First-principles data

Formula & Space group & Case & Method & Remark & Formation energy per atom [eV atom⁻¹] & lab value \\
\hline
SnB₂O₃F₂ & P31m, No. 157 & - & r²SCAN+rVV10 & - & -2.6 & - \\
Hf₂RuZn & P4/mmm, No. 123 & - & AM05 & - & -0.5 & - \\
Tl₂CoI₄ & P2₁/m, No. 11 & - & r²SCAN+U+rVV10 & - & -0.5 & - \\
AlSi3C3N & P3m1 & - & HSE06 & - & -0.6 & - \\
K₂HfI₆ & R-3, No. 148 & - & rVV10 & - & -1.5 & - \\
Ti4Co9 & R-3m & - & r2SCAN & - & -0.2 & - \\
Co₉Si & Imma, No. 74 & - & r2SCAN & - & 0.0 & - \\
SrPuBr6 & R-3 & - & r²SCAN+rVV10 & - & -1.9 & - \\
HfZrTiSeS₅ & Cm, No. 8 & - & r2SCAN & doubtful: it includes the strain energy of another functional's geometry & -1.7 & - \\
LaCu₂Ag & Cmcm, No. 63 & - & r2SCAN & - & -0.2 & - \\
Ag5BiS4 & Immm & - & r2SCAN & - & -0.1 & - \\
C16H14F2O3S & P1 & - & r²SCAN+rVV10 & - & -0.2 & - \\
TiFeGe & Pnma, No. 62 & - & r2SCAN & - & -0.5 & - \\
BaMg2(PO4)2 & R-3 & - & r2SCAN & - & -3.0 & - \\
CoNiIr₄Si₄ & P-3m1, No. 164 & superlattice period 2 + 2 & AM05 & - & -0.6 & - \\
Fr2AgNiF6 & I4/mmm & - & r²SCAN+U & - & -2.3 & - \\
Pb₃SnSeSTe₂ & Cm, No. 8 & superlattice period 1 + 1 & PBEsol & - & -0.4 & - \\
Hg2Mg3SSe4 & R3m & - & HSE06 & - & -1.0 & - \\
Tl2Pu3TeO12 & P-1 & - & r²SCAN+U & - & -2.1 & - \\
Ca₂MgZn₃ & R-3m, No. 166 & - & r2SCAN & - & -0.2 & - \\
zinc-blende CuCl & F-43m & - & r²SCAN-L & - & -0.5 & formation enthalpy = -134.7 kJ/mol (zincblende, 298 K) \\
Cu2Sn & Fm-3m & - & HSE06 & - & 0.2 & - \\
MnRh₂Pt₆ & C2/m, No. 12 & - & PBEsol & not the ground state & -0.1 & - \\
Na2AgNbO4 & I-42m & - & RPA@r²SCAN & - & -2.0 & - \\
NbP (niobium phosphide) & P-6m2, No. 187 & - & r²SCAN+rVV10 & - & -1.1 & - \\
NaScTe2 & P63/mmc & - & BEEF-vdW & - & -1.2 & - \\
SbNOF₈ & P1, No. 1 & nonmagnetic calculation & r²SCAN+rVV10 & - & -1.6 & - \\
Y₃CuAl₃ & C2/m, No. 12 & - & r2SCAN & - & -0.5 & - \\
CaAgGa₂Al₂ & P-3m1, No. 164 & - & r2SCAN & - & -0.2 & - \\
La2Zn6Ge3 & P-62m & - & LDA & doubtful: it includes the strain energy of another functional's geometry & -0.4 & - \\
Ag3Ga3Sn & P63/mmc & - & r2SCAN & - & 0.1 & - \\
Mo₄B & P4/mbm, No. 127 & - & r2SCAN & - & -0.1 & - \\